{"formula": "FeMnPdNi", "sg": "Pmmm", "xc": "PET-OMat-S (machine-learned potential)", "cell volume (Z = 1) [Å³]": 51.82, "volume per atom [Å³]": 12.95}
{"formula": "intermetallic Sr2Ni3AuZn4", "sg": "#38", "xc": "DFT-PBEsol", "volume of the unit cell [Å³]": 358.6, "number of atoms in the cell": 20}